DFT results

According to DFT (r2SCAN), Sc2MgZr4 in Cmmm has a volume of 23.9 Å³/atom. At the hybrid DFT (HSE06) level, monoclinic MgMoF5 in P21/c shows a calculated band gap of 3.96 eV.